Computed values

crystal	space group	experiment	theory	remark	result
As2GaLiO7	C2	As2GaLiO7 (monoclinic): density 4.543 g/cm³ (X-ray density from lattice parameters)	DFT-r2SCAN	-	calculated density 4.52 g/cm3
InO5RhTi	P1	-	DFT-r2SCAN	-	calculated density 6.12 g/cm3; energy relative to competing phases 53 meV atom⁻¹; E_coh 5.39 eV/atom
half-Heusler BiPdSc	-	-	SCAN	-	calculated density 9.00 g/cm3
I4MgSn	P2/m	-	DFT-r2SCAN	-	calculated density 4.49 g/cm3; energy relative to competing phases 14 meV atom⁻¹; E_coh 2.53 eV/atom
Ca2La2N6NiTi2	I4/mmm	-	DFT-r2SCAN	-	calculated density 5.14 g/cm3; energy relative to competing phases 26 meV atom⁻¹; E_coh 5.68 eV/atom; total DOS at the Fermi energy 0.22 per eV per atom
Fr2I6Mn	Fm-3m	-	DFT-r2SCAN	-	calculated density 5.317 g/cm3; mean nearest-neighbor separation 3.042 Å; unit cell dimension a 11.64 Å; average I nearest-neighbor distance 2.734 Å
neodymium indate	P6_3cm	-	r2SCAN+rVV10	-	calculated density 6.81 g/cm3; energy relative to competing phases 19 meV atom⁻¹
glassy Zn0.63Al0.22W0.1Mg0.05O1.31	-	-	r2SCAN+rVV10	a learned potential made the glass	mass density (ρ) 5.237 g/cm3; elastic modulus (E) 93.301 GPa; mean coordination of the cations 4.420; average bond distance 1.932 Å; formation energy per atom (E_form) -2.132 eV/atom
NiRhSb6	C2/m	-	DFT-r2SCAN	-	calculated density 7.47 g/cm3; energy relative to competing phases 23 meV atom⁻¹; E_coh 3.44 eV/atom; total DOS at the Fermi energy 0.36 per eV per atom
Au2HgSSe3Si	Cm	-	r2SCAN+rVV10	-	calculated density 7.67 g/cm3; energy relative to competing phases 136 meV atom⁻¹; E_coh 3.23 eV/atom
Ag2BaSe3SiTe	Cm	-	r2SCAN+rVV10	-	calculated density 5.71 g/cm3
glassy Al0.58Si0.35Ba0.07OxNy (N/(N+O) = 0.4)	-	-	r2SCAN+rVV10	a learned potential made the glass	mass density (ρ) 3.27 g/cm3